First-principles data

With r²SCAN, we obtain for Cd2O17P6 (space group P2_1/c) an electron effective mass at 10° from the normal to the ab plane of 0.51 m₀, an electron mass parallel to the b-axis of 0.56 m₀ and an electron effective mass m_e* at 10° from a of 0.60 m₀.

With r²SCAN, we obtain for InPd14Te (space group P4/mmm) a bulk elastic modulus of 170 GPa.

Calculations on MgVPt2 (space group P4/mmm) with r²SCAN yield an EFG V_zz (Mg) of -0.23 ×10²¹ V/m², an EFG asymmetry parameter η at the Mg site of 0.52, a magnitude of e²qQ/h at the Mg site of 1.13 MHz, a maximum magnesium nuclear quadrupole resonance (NQR) frequency of 0.323 MHz and an EFG V_zz (V) of 3.52 ×10²¹ V/m².

With r²SCAN, we obtain for Ag3CaSb2 (space group Immm) an optical absorption per unit volume of a small spherical particle in water between 400 and 700 nm of 9.6 μm²/μm³ and an optical absorption per unit volume of a small spherical particle in water between 700 and 1350 nm of 2.9 μm²/μm³.

With OFR2, we obtain for GaSbSn (space group P-3m1) (uniaxially strained by +3% along [1-100]) an average volume per atom of 31 Å^3/atom.

Calculations on Mg3Se2Te (space group Cc) with r2SCAN+rVV10 and r2SCAN yield a centre of the most intense infrared absorption band of 270 cm^-1, a band strength A of the most intense IR absorption of 300 km/mol, a summed IR intensity ΣI_IR of 1676 km/mol and a largest ω_LO among the polar modes of 329 cm^-1.

With SevenNet-0 (machine-learned potential), we obtain for AuIrMg4Rh2 (space group R-3m) a G_VRH of 26.88 GPa, a VRH Young's modulus of 74.77 GPa, a single-crystal elastic constant C11 of 173.1 GPa, a single-crystal elastic constant C12 of 93.05 GPa, a single-crystal elastic constant C13 of 75.66 GPa and a single-crystal elastic constant C33 of 191.8 GPa.

With DD-RSH-CAM, we obtain for CsF6KS (space group P312) an absorption edge at α = 10 μm⁻¹ of 8.368 eV, a 589 nm reflectivity of 3.088 %, an index of refraction n for 589 nm light of 1.426, an extinction coefficient k at 589 nm of 0.000, an index of refraction n for 193 nm light of 1.559 and an extinction coefficient k at 193 nm of 0.000.

Calculations on Cl3Si (space group R-3) (P = 0.5 GPa) with PET-OMat-S+D3(BJ) (machine-learned potential) yield an average volume per atom of 28 Å^3/atom.

With HSE06, we obtain for Br16Cd9 (space group R-3) a computed energy gap of 1.1 eV.

With r²SCAN, we obtain for the (Ca_{Al} + Zn_{Al}) complex in AlN a pair binding energy (Ca_{Al}^{•} + Zn_{Al}^{×} → (Ca_{Al}–Zn_{Al})^{•}, positive means attraction) of 0.30 eV, a pair binding energy (Ca_{Al}^{×} + Zn_{Al}^{×} → (Ca_{Al}–Zn_{Al})^{×}, positive means attraction) of 0.36 eV, a pair binding energy (Ca_{Al}^{×} + Zn_{Al}′ → (Ca_{Al}–Zn_{Al})′, positive means attraction) of 0.43 eV and a pair binding energy (Ca_{Al}′ + Zn_{Al}′ → (Ca_{Al}–Zn_{Al})′′, positive means attraction) of -0.54 eV.

Calculations on L12 Al3Mg with r²SCAN yield an average volume per atom of 17 Å^3/atom.

With r²SCAN, we obtain for Cu2IrNi (space group C2/m) a stiffness matrix element C44 of 126 GPa, a stiffness matrix element C55 of 70.5 GPa, a stiffness matrix element C66 of 64.0 GPa, a stiffness matrix element C15 of 22.7 GPa, a stiffness matrix element C25 of 17.1 GPa and a stiffness matrix element C35 of -55.1 GPa.

Calculations on the (10-1) surface of Ca2LaSbO6 (space group P21/c) (ending in O over O, O and Ca2LaSb) with r²SCAN yield a surface relaxation Δz of the outer O atoms (relative to the slab center, outward positive) of -0.34 Å.

Calculations on a 2D sheet of Si2Te (space group Cmcm) (number of layers: 3) with r2SCAN+rVV10 yield a cleavage energy E_cl of 0.3 J/m².

With r2SCAN+rVV10, we obtain for C10H14CoN4O8 (space group P-1) an electron density-of-states effective mass of 3.0 m₀, an effective density of states at the conduction band edge at 300 K of 1.3e+20 cm^-3, a ΔE to next CB (same spin) of 0.15 eV, an absolute energy difference between the majority- and minority-spin conduction band edges of 0.01 eV, a hole mass of 40 m₀ and a valence band DOS mass of 9.1 m₀.

With r2SCAN+rVV10, we obtain for PbS3 (space group P2_1/m) a minimum S–S interatomic distance of 1.90 Å and a closest Pb–S contact distance of 2.69 Å.

With r²SCAN, we obtain for AlO5ScSr2 (space group Ima2) (temperature: 600 K) a lattice thermal conductivity (κ_l) along [100] of 1.6 W m-1 K-1, a κ_L,b of 1.8 W m-1 K-1 and a LTC along the c-axis of 2.2 W m-1 K-1.

With r²SCAN, we obtain for LaMg4Zn2 (space group P4_2/mnm) an average volume per atom of 22 Å^3/atom.

Calculations on Se3Ti (space group P2_1/m) with r2SCAN+rVV10 yield a density of 5.42 g/cm^3, a ΔE vs. competing phases of 13 meV atom⁻¹ and an energy of cohesion of 4.21 eV atom⁻¹.

Calculations on Al_{Si} in Cu2MgSe3SiTe (space group Cm) (under the most favorable growth conditions for the defect) with r2SCAN with HSE06 band edges yield a formation energy in the 0 charge state with the Fermi level at the valence band maximum of 0.91 eV and a formation energy in the -1 charge state with the Fermi level at the valence band maximum of 0.99 eV.

Calculations on BaCaSnBiO6 (space group F-43m) with MACE-MPA-0 (machine-learned potential) (remark: without LO-TO splitting) yield a maximum zone-center phonon frequency (no LO-TO splitting) of 692 cm^-1.

Calculations on Cu2MnO24P6Ti3 (space group P1) with r2SCAN+U yield an enthalpy of formation of -2.5 eV atom⁻¹.

With r2SCAN+rVV10 with HSE06 band edges, we obtain for the cubic Cs2PtCl6(111)/tetragonal Sr3SiO5(101) interface a ΔE_v (Cs2PtCl6 relative to Sr3SiO5) of -1.43 eV and a ΔE_c (Cs2PtCl6 relative to Sr3SiO5) of -3.89 eV.

With r²SCAN, we obtain for Ge4La2Pd3Sn (space group P-4m2) an optical absorption per unit volume of a small spherical particle in water between 400 and 700 nm of 15 μm²/μm³ and an optical absorption per unit volume of a small spherical particle in water between 700 and 1350 nm of 5.9 μm²/μm³.

Calculations on Zn2InGa3 (space group C2/m) with r²SCAN yield an interband imaginary permittivity ε″ at 0.5 eV of 123, an interband imaginary permittivity ε″ at 0.75 eV of 89, an interband imaginary permittivity ε″ at 1 eV of 77, an interband imaginary permittivity ε″ at 1.25 eV of 65, an interband imaginary permittivity ε″ at 1.5 eV of 54 and an interband imaginary permittivity ε″ at 2 eV of 35.

Calculations on wurtzite ZnSe (space group P63mc) with r²SCAN yield a computed energy gap of 1.9 eV. Experiment gives it a band gap of 2.8 eV (wurtzite, 300 K, direct).

With B3LYP, we obtain for Bi8Lu7MnO32 (space group C2) an enthalpy of formation of -1.9 eV atom⁻¹.

With DD-RSH-CAM, we obtain for Te_{Zn} in Se3TeZn4 (space group P-43m) a spectral width of the emission at T = 300 K (e⁻ capture, initial q = +1) of 0.39 eV.

Calculations on AlGaTe3 (space group Cc) (biaxially strained by -2% in the (100) plane) with r²SCAN yield an E_strain of 5.439 meV atom⁻¹ and a half-trace of the in-plane stress tensor (compression negative) of -1.424 GPa.

Calculations on the (10-14) surface of TlTbSe2 (space group R-3m) (ending in Se over TlTb) with r2SCAN+rVV10 yield a surface energy of 0.5 J/m².

Calculations on S2Sc5 (space group C2/c) with r²SCAN yield a closest Sc–S contact distance of 2.57 Å.